GeSi3 in C2/m, no. 12
functional: PET-OMat-S (machine-learned potential)
unit cell volume: 338.1 Å³
number of atoms in the cell: 16

Co2Ga2Ge in P-3m1, no. 164
functional: DFT-HSE06
unit cell volume: 65.79 Å³
number of formula units Z: 1

Ni7RhPd2 in C2, no. 5
functional: DFT-PBEsol
unit cell volume: 233.6 Å³
number of atoms in the cell: 20

CdAu3 in Pm-3m, no. 221
functional: WC
unit cell volume: 70.12 Å³
number of atoms in the cell: 4

rocksalt YbTe
functional: optB86b-vdW
unit cell volume (Z = 4): 240.8 Å³
volume per atom: 30.10 Å³

LaLuO3 in Imma, no. 74
functional: DFT-r2SCAN
unit cell volume: 296.5 Å³
number of formula units Z: 4
volume per atom: 14.83 Å³

InBNSb in R3m, no. 160
functional: PET-OMat-S (machine-learned potential)
unit cell volume (hexagonal axes): 212.9 Å³
number of formula units Z: 3
volume per atom: 17.74 Å³

KNi20N4 in P4/mmm
functional: DFT-r2SCAN
unit cell volume (Z = 1): 310.8 Å³

orthorhombic TmVO3
functional: DFT-r2SCAN
unit cell volume: 217.6 Å³
number of atoms in the cell: 20

K2Y2SeS3 in Cm
functional: vdW-DF2
unit cell volume (16 atoms): 457.2 Å³
volume per atom: 28.57 Å³

In5AlP3Sb3 in P3m1, no. 156
functional: DFT-r2SCAN
unit cell volume (Z = 1): 352.2 Å³

Nb4Fe2NiPtSn4 in I-4, no. 82
functional: WC
unit cell volume (Z = 2): 431.7 Å³

Fe2Ni3Pt3 in Pmmm, no. 47
functional: DFT-r2SCAN
unit cell volume (Z = 1): 103.3 Å³

Li4MgCd2ZnTe4Br4 in Pmc2_1, no. 26
functional: DFT-r2SCAN
unit cell volume: 951.0 Å³
number of formula units Z: 2

hcp Ta
functional: DFT-PBEsol
unit cell volume (2 atoms): 36.31 Å³

Sr5Bi2O2 in Pbam, no. 55
functional: DFT-r2SCAN
unit cell volume: 518.4 Å³
number of formula units Z: 2

Pb3Ge5 in Pm
functional: DFT-PBE
unit cell volume: 498.2 Å³
number of atoms in the cell: 16

Na6CdSn2 in C2/m, no. 12
functional: DFT-r2SCAN
unit cell volume: 524.3 Å³
number of atoms in the cell: 18

Pt2TeCl6 in P-1
functional: r2SCAN+D4
unit cell volume: 483.1 Å³
number of atoms in the cell: 18
volume per atom: 26.84 Å³

KRb3Ag4Se4 in I4mm, no. 107
functional: PET-MAD-S 1.6 (machine-learned potential)
unit cell volume (24 atoms): 667.7 Å³
volume per atom: 27.82 Å³

Sr5SeS4 in C2/m, no. 12
functional: r2SCAN+rVV10
unit cell volume: 556.8 Å³
number of formula units Z: 2
volume per atom: 27.84 Å³

Sn2Ge3Si3 in Pm, no. 6
functional: GFN1-xTB (tight binding)
unit cell volume: 201.4 Å³
number of formula units Z: 1

La6AsP3Se2 in C2, no. 5
functional: DFT-PBEsol
unit cell volume: 652.4 Å³
number of atoms in the cell: 24

Ta3Ti2CN4 in P-6m2
functional: r2SCAN-L
unit cell volume (Z = 1): 106.8 Å³

InAlTe2 in C2/m, no. 12
functional: DFT-HSE06
unit cell volume (16 atoms): 624.7 Å³
volume per atom: 39.05 Å³

TiTeS in R-3m
functional: r2SCAN+rVV10
unit cell volume (hexagonal axes): 427.3 Å³
number of formula units Z: 6
volume per atom: 23.74 Å³

RbPuO4 in P2_1/c, no. 14
functional: DFT-r2SCAN
unit cell volume (Z = 4): 407.0 Å³

Cs2NpO2Cl4 in C2/m, no. 12
functional: r2SCAN+U
unit cell volume: 532.4 Å³
number of formula units Z: 2

InGa2Al3P6 in Cm, no. 8
functional: GFN1-xTB (tight binding)
unit cell volume (24 atoms): 538.0 Å³

AlCu in P-6m2, no. 187
functional: PET-MAD-S 1.6 (machine-learned potential)
unit cell volume (2 atoms): 26.62 Å³

TiSnS2Se2 in C2, no. 5
functional: DFT (LDA)
unit cell volume (Z = 2): 302.9 Å³

V3Mn3Ga5 in P6_3/mmc, no. 194
functional: DFT-PBE
unit cell volume (Z = 2): 316.4 Å³
volume per atom: 14.38 Å³